Simulation summary

r2SCAN+D3(BJ) run on CS2 [P42/mnm], at 1 GPa finished: average volume per atom = 23.8 Å³/atom
r2SCAN with spin–orbit coupling run on VMnGe [Pnma] finished: spin contribution to the magnetization = 0.55 T
r2SCAN run on spinel Co2ZnS4 finished: ΔE_hull = 5 meV atom⁻¹, cohesive energy per atom = 3.89 eV atom⁻¹, ρ_calc = 4.70 g/cm3
r2SCAN+rVV10 run on RuLa2 [C2/m, monoclinic] finished: perceptual lightness L* = 80, CIE a* = -1, b* coordinate in CIELAB colour space = 0.00, colour coordinate C* (CIELAB) = 1
HSE06 run on VKCs2OF5 [I4mm, tetragonal] finished: maximum absolute site-projected moment within V spheres = 0.74 μ_B
HSE06 run on CuTlNaCl6 [C2, monoclinic] finished: theoretical Eg = 2.98 eV
r2SCAN run on SnCuPdIr [F-43m, cubic] finished: Bader partial charge averaged over Ir sites = -0.88 e, Bader partial charge averaged over Pd sites = -0.35 e, Bader partial charge averaged over Cu sites = 0.28 e, Bader partial charge averaged over Sn sites = 0.94 e
r2SCAN run on Ba2SmNbO6 [Fm-3m] finished: me* = 0.72 mₑ
r2SCAN run on CuMgY4 [F-43m, cubic] finished: Y-4d N(EF) per eV per Y atom = 1.14, Cu-3d N(EF) per eV per Cu atom = 0.075
HSE06 with spin–orbit coupling run on GeSb2Te4 [Pbam], holes finished: (PF/τ)_max (300 K) = 16 ×10¹⁰ W/(m K² s), (PF/τ)_max (600 K) = 32 ×10¹⁰ W/(m K² s), (PF/τ)_max (900 K) = 45 ×10¹⁰ W/(m K² s)
r2SCAN+rVV10 run on Rb3Ag2CeBr9 [C2/m] finished: nearest-neighbour Ag–Br distance = 2.69 Å, nearest-neighbour Ce–Br distance = 2.79 Å, nearest-neighbour Rb–Br distance = 3.40 Å
r2SCAN run on trigonal Mg3As2 finished: total magnetic moment per atom = 0.00 μ_B/atom
r2SCAN run on VMnGa2 [P4/mmm] finished: unscreened intraband plasma energy = 3.33 eV, minimum Drude plasma frequency over polarization directions = 2.37 eV, ħω of the lowest plasmon = 16.79 eV, total solar absorptance of an opaque surface = 44 %, daylight transmission at 10 nm thickness = 23 %, width of the energy range where the principal components of Re ε differ in sign = 0.00 eV
r2SCAN run on Sr5Al5Bi [P-6m2] finished: elastic stiffness constant C11 = 71.4 GPa, elastic stiffness constant C12 = 22.7 GPa, elastic stiffness constant C13 = 17.0 GPa, elastic stiffness constant C33 = 76.5 GPa, elastic stiffness constant C44 = 20.7 GPa
r2SCAN run on ScMgPd2Ga2 [P-3m1] finished: resistivity–mean free path product along the worst axis = 10.2 ×10⁻¹⁶ Ω m²
r2SCAN run on Sc5ON4 [Immm, orthorhombic] (remark: metallic, and in good metals electrons carry most of the heat) finished: ratio of bulk modulus to shear modulus = 1.29, longitudinal sound velocity vL = 9.85 km s⁻¹, transverse wave speed cT = 6.08 km s⁻¹, average speed of sound = 6.71 km s⁻¹, T_Debye = 890 K, minimum phonon thermal conductivity = 2.4 W/(m·K)